With PET-OMAD-S (machine-learned potential), we obtain for Be3Cd3S5Se (P3m1) a unit-cell volume of 236.1 Å³, a number of formula units Z of 1 and a volume per atom of 19.68 Å³. Calculations on Al10Fe4Ni5 (P4/m) with r²SCAN yield a unit-cell volume (Z = 1) of 234.7 Å³. Calculations on Ca2Mg4Sr3 (P-3m1) with r²SCAN yield a unit-cell volume of 327.2 Å³ and a number of atoms in the cell of 9. With PBE, we obtain for Cr4La3O12 (Pmmm) a unit-cell volume of 224.6 Å³ and a number of formula units Z of 1. Calculations on O6SiTi2 (P42/mnm) with r2SCAN+U yield a unit-cell volume of 171.4 Å³ and a number of atoms in the cell of 18. Calculations on Y6Cd2AlIn3 (I4mm) with HSE06 yield a unit-cell volume of 621.7 Å³, a number of atoms in the cell of 24 and a volume per atom of 25.90 Å³. With rev-vdW-DF2, we obtain for CdGe2I6 (P-3m1) a unit-cell volume (9 atoms) of 323.2 Å³. Calculations on AgIn2Sc (Fm-3m) with SevenNet-l3i5 (machine-learned potential) yield a unit-cell volume (Z = 4) of 345.5 Å³.